DFT results

Q: What does HSE06 give for Te(I) (3-fold site) in RbBeI₃ [C2/m] (on 1 of 18 sublattice sites)?
A: The substitutional energy is 1.67 eV.

Task: estimate the r2SCAN result for In(Sn) (site 2 of 3) in AuCu₂Sn₃ [P3̄m1] (on 1 of 18 sublattice sites).
Answer: substitutional energy -0.27 eV

Q: What does r²SCAN+SOC give for Si(Ru) in orthorhombic RuB₂ (on 1 of 8 sublattice sites)?
A: The substitutional energy is 3.07 eV.

Task: estimate the PET-OMat-S (machine-learned potential) result for Fe(Co) (next to 5 Co, 2 Nb and 6 Ti) in Ti₅NbCo₆ [C2/m] (on 1 of 12 sublattice sites).
Answer: substitutional energy 0.21 eV

Task: estimate the r2SCAN result for W(Nb) (site 3 of 5) in ordered NbAs₀.₅P₀.₅ [C2] (on 1 of 16 sublattice sites).
Answer: substitutional energy 1.53 eV

Task: estimate the r2SCAN result for Y(La) (9-fold site) in La₂Pt₂Ge₃ [P2₁/m] (on 1 of 8 sublattice sites).
Answer: substitutional energy 0.48 eV

Task: estimate the PBEsol result for Mo(Nb) (16-fold site) in Nb [P6₃/mmc] (on 1 of 36 sublattice sites).
Answer: substitutional energy 0.84 eV

Q: What does r2SCAN give for Fe(Mg) in wurtzite MgTe (on 1 of 24 sublattice sites) (remark: doubtful: the run may have ended in a false, metastable or unconverged electronic or spin state)?
A: The substitutional energy is 2.65 eV.

Q: What does PBEsol give for Br(Se) (next to 1 Mg, 3 Pb and 2 Sn) in MgPb₂SnSe₄ [P1̄] (on 1 of 16 sublattice sites)?
A: The substitutional energy is 0.17 eV.

Q: What does r2SCAN give for Ru(Hf) in OII-HfO₂ (on 1 of 8 sublattice sites)?
A: The substitutional energy is 9.33 eV.

Q: What does PBEsol give for V substituting for W in WPd3Cu2 [P4/mmm] (1 in 4)?
A: The substitutional energy is -0.38 eV.

Task: estimate the vdW-DF2 result for Te(Al) in rhombohedral perovskite BiAlO₃ (on 1 of 8 sublattice sites) (remark: doubtful: it includes the strain energy of another functional's geometry).
Answer: substitutional energy 8.91 eV